Mg2PtSn [P63/mmc] by PET-OMat-S (machine-learned potential) -> volume of the unit cell 159.2 Å³, number of atoms in the cell 8
RuPdGe2 [P4/mmm] by DFT (PBEsol) -> volume of the unit cell (Z = 1) 57.30 Å³
LaSmCuO4 [I4mm] by MACE-MPA-0 (machine-learned potential) -> volume of the unit cell 195.9 Å³, number of atoms in the cell 14
VNIBr3 [P-1, #2] by rVV10 -> volume of the unit cell (12 atoms) 344.4 Å³
CsAgP2O6 [P21/c, #14] by DFT (r2SCAN) -> volume of the unit cell (Z = 4) 658.8 Å³
Ge7Si5 [P3m1] by Tersoff (force field) -> volume of the unit cell 257.9 Å³, number of formula units Z 1
CuInO3 [R3c] by r2SCAN+U -> volume of the unit cell (hexagonal axes, Z = 6) 324.9 Å³
In-Sn-Bi compound InSn3Bi [P21/m, #11] by r2SCAN+rVV10 -> volume of the unit cell 288.1 Å³, number of formula units Z 2
GaHfN (gallium hafnium nitride) [Cmcm, #63] by DFT (r2SCAN) -> volume of the unit cell (12 atoms) 191.5 Å³, volume per atom 15.96 Å³
SiSeH2 [Cm] by r2SCAN+rVV10 -> volume of the unit cell 161.8 Å³, number of atoms in the cell 8
CuAsO4 [I-4, #82] by PET-MAD-S 1.6 (machine-learned potential) -> volume of the unit cell (Z = 2) 156.2 Å³, volume per atom 13.02 Å³
HfNb3C4 (hafnium niobium carbide) [Cmmm, #65] by DFT (r2SCAN) -> volume of the unit cell 184.3 Å³, number of atoms in the cell 16
La3GeTe2 [Fddd] by r2SCAN+D4 -> volume of the unit cell 3174 Å³, number of atoms in the cell 96
Pb2Sn2MgTe5 (lead tin magnesium telluride) [R3m, #160] by PET-OMat-S (machine-learned potential) -> volume of the unit cell (hexagonal axes) 981.2 Å³, number of formula units Z 3, volume per atom 32.71 Å³
TaSnSe4 (tantalum tin selenide) [P2/m, #10] by rVV10 -> volume of the unit cell (Z = 1) 156.0 Å³
MnP-type cobalt monophosphide by B3LYP -> volume of the unit cell (Z = 4) 94.00 Å³